rev-vdW-DF2 run on RbMnSb in P4/nmm finished: magnetic moment per formula unit = 0.00 μB
PBEsol run on TaVPd₁₀ in C2/m (remark: another spin order may be lower) finished: magnetic moment per formula unit = 1.00 μB
r2SCAN run on FeRh₅Ga₄ in P4/mmm (remark: other calculations of this phase find no net moment) finished: magnetic moment per formula unit = 4.30 μB
r2SCAN run on BaCaNb₂O₆ in Imm2 finished: magnetic moment per formula unit = 0.00 μB
r2SCAN+rVV10 run on Cu₂Te₃ in P3̄m1 finished: magnetic moment per formula unit = 0.00 μB
HSE06 run on TlSbS₂ in C2/c finished: magnetic moment per formula unit = 0.00 μB
vdW-DF-cx run on RuCoNi in Pmm2 (remark: another spin order may be lower) finished: magnetic moment per formula unit = 1.74 μB
r2SCAN+rVV10 run on CuBi₂F₈ in C2/m (remark: another spin order may be lower) finished: magnetic moment per formula unit = 1.00 μB
HSE06 run on Al₂Ge₄O₉ in R3 finished: magnetic moment per formula unit = 0.00 μB
r2SCAN run on Nb₃Re₂Sb₂ in I4/mmm finished: magnetic moment per formula unit = 0.00 μB
r2SCAN+U run on CaFeAmO₄ in Cmc2₁ finished: magnetic moment per formula unit = 6.00 μB
r2SCAN+rVV10 run on Na6O2(O2) in Immm finished: magnetic moment per formula unit = 0.00 μB